Compound & Space group & Case & Functional & Remark & Result \\
\hline
Ba$_2$AuAs & #225 & hole carriers & r2SCAN + spin-orbit coupling & The undoped crystal's own electrons and holes change the coefficient by 10 μV/K or more up to 10¹⁸ per cm³ at 600 K and up to 10¹⁹ at 900 K, and the second set's often at heavier doping and lower temperature too. Those values hang on the gap, and on giving electrons and holes the same relaxation time. r2SCAN usually makes a gap too narrow. HSE06 gives these bands a gap of 0.86 eV & peak thermoelectric power factor per relaxation time at room temperature 43 ×10¹⁰ W/(m K² s); peak thermoelectric power factor per relaxation time at 600 K 100 ×10¹⁰ W/(m K² s); peak thermoelectric power factor per relaxation time at 900 K 150 ×10¹⁰ W/(m K² s) \\
Ba$_6$ZrO$_8$ & #225 & - & r2SCANh & - & calculated minimum direct band gap 3.741 eV \\